Simulation summary

Task: estimate the r2SCAN meta-GGA result for Cr2UWO8 in No. 3.
Answer: density 7.98 g/cm³ and cohesive energy 6.24 eV/atom

Task: estimate the r²SCAN+rVV10 result for Na2NiBr4 in No. 65.
Answer: density 3.78 g/cm³, energy above competing phases 47 meV/atom and cohesive energy 3.15 eV/atom

Task: estimate the r2SCAN meta-GGA result for Mo4CuB3 in No. 140 (spin-restricted).
Answer: density 8.94 g/cm³, cohesive energy 5.89 eV/atom and states at Fermi level 0.634 per eV per atom

Q: What does GGA-PBEsol give for hexagonal nickel(II) telluride?
A: The density is 8.741 g/cm³, the mean distance to the nearest neighbour is 2.612 Å, the lattice constant a is 3.972 Å, the lattice constant c is 5.180 Å and the mean distance from the Ni site to its 8 nearest neighbours is 2.623 Å.
Experimentally, it has a density of 8.5 g/cm³ (NiAs type, X-ray density, X-ray powder diffraction) and a = 3.965, c = 5.365 Å (hexagonal).

Task: estimate the r²SCAN+U result for NiTcO3 in No. 148.
Answer: density 6.51 g/cm³ and energy above competing phases 28 meV/atom

Task: estimate the r²SCAN+rVV10 result for thallous fluoride-I.
Answer: density 8.66 g/cm³, energy above competing phases 19 meV/atom and cohesive energy 3.49 eV/atom
In the lab, TlF (Pbcm) shows a density of 8.36 g/cm³ (293 K) and a cohesive energy of 582 kJ/mol (heats of formation).

Task: estimate the r2SCAN meta-GGA result for Cr2Be3B in P63/mmc.
Answer: density 4.76 g/cm³, energy above competing phases 80 meV/atom, cohesive energy 4.31 eV/atom and states at Fermi level 0.42 per eV per atom

Q: What does r²SCAN+D4 give for silver tricyanomethanide (AgC4N3) in No. 46?
A: The density is 2.73 g/cm³ and the energy above competing phases is 515 meV/atom.

Task: estimate the r²SCAN+rVV10 result for calcium manganate (CaMnO3) in No. 221.
Answer: density 4.64 g/cm³, energy above competing phases 48 meV/atom and cohesive energy 5.49 eV/atom

Task: estimate the r2SCAN meta-GGA result for CsCaSbSe4 in P21.
Answer: density 4.18 g/cm³, energy above competing phases 38 meV/atom and cohesive energy 3.32 eV/atom

Q: What does r2SCAN meta-GGA give for BaSrSbO3N in No. 44?
A: The density is 6.28 g/cm³ and the cohesive energy is 4.76 eV/atom.

Q: What does r2SCAN meta-GGA give for Li2SiSe3 in No. 36?
A: The density is 3.35 g/cm³ and the cohesive energy is 3.57 eV/atom.

Task: estimate the r2SCAN meta-GGA result for tetragonal tungsten monoboride.
Answer: density 15.63 g/cm³, energy above competing phases -79 meV/atom, cohesive energy 7.46 eV/atom and states at Fermi level 0.28 per eV per atom
In the lab, it shows a density of 16 g/cm³ (δ, tetragonal) and a cohesive energy of 7.73 eV per atom (tetragonal, atomization energy from thermochemical data at 298 K).

Task: estimate the GGA-PBEsol result for rock-salt tantalum monocarbide in No. 225 (+1.2% [001] uniaxial strain).
Answer: density 14.53 g/cm³, mean distance to the nearest neighbour 2.215 Å, shortest distance from Ta to its first shell of neighbours 2.215 Å, longest distance from Ta to its first shell of neighbours 2.247 Å and mean transverse strain -0.208 %
Experiment gives unstrained TaC (cubic, Fm-3m) a density of 14.5 g/cm³ (293 K).

Task: estimate the r2SCAN meta-GGA result for Ti3C2 in No. 164.
Answer: density 4.61 g/cm³, cohesive energy 6.70 eV/atom and states at Fermi level 0.589 per eV per atom

Q: What does r2SCAN meta-GGA give for Ca2VReO6 in No. 14?
A: The density is 6.11 g/cm³, the energy above competing phases is 29 meV/atom, the cohesive energy is 6.02 eV/atom and the states at Fermi level is 0.09 per eV per atom.